First-principles data

Task: estimate the the study of a defect (r²SCAN, against HSE06's band edges) result for magnesium on the scandium site (MgSc) in orthorhombic LaScS₃ (No. 62).
Answer: defect formation energy at mid-gap under the most favorable growth conditions -0.08 eV

Q: What does the study of a defect (r²SCAN+rVV10, against HSE06's band edges, with one trapped carrier's self-interaction removed) give for sulfur on the chlorine site (SCl) in trigonal MgZnGeSeBrCl₃ (No. 156)?
A: The defect formation energy at mid-gap under the most favorable growth conditions is 0.03 eV.

Task: estimate the the study of a defect (r²SCAN, against HSE06's band edges) result for interstitial F in Zn4SeS3 (R3m).
Answer: defect formation energy at mid-gap under the most favorable growth conditions 0.79 eV and interstitial formation energy at mid-gap (elemental reference) -2.25 eV

Task: estimate the the study of a defect (r²SCAN, against HSE06's band edges) result for the manganese interstitial (Mnᵢ) in monoclinic B₄C (No. 8).
Answer: defect formation energy at mid-gap under the most favorable growth conditions 4.92 eV and interstitial formation energy at mid-gap (elemental reference) 4.14 eV

Q: What does the study of a defect (r²SCAN, against HSE06's band edges) give for interstitial N in Ag3Sn2Ge3P6 (I-43m)?
A: The defect formation energy at mid-gap under the most favorable growth conditions is 2.64 eV and the interstitial formation energy at mid-gap (elemental reference) is 1.61 eV.

Task: estimate the the study of a defect (r²SCAN, against HSE06's band edges, with one trapped carrier's self-interaction removed) result for sodium on the calcium site (NaCa) in CF-type CaAl₂O₄.
Answer: defect formation energy at mid-gap under the most favorable growth conditions -1.09 eV

Q: What does the study of a defect (r²SCAN, against HSE06's band edges) give for titanium on the germanium site (TiGe) in olivine-type Mg₂GeS₄?
A: The defect formation energy at mid-gap under the most favorable growth conditions is 0.49 eV and the E_form (lowest-energy defect site, midgap E_F, growth conditions favouring the defect) is 0.49 eV.

Task: estimate the the study of a defect (r²SCAN+rVV10, against HSE06's band edges) result for platinum on the aluminum site (PtAl) in tetragonal Al₂BiP (No. 122).
Answer: defect formation energy at mid-gap under the most favorable growth conditions 4.21 eV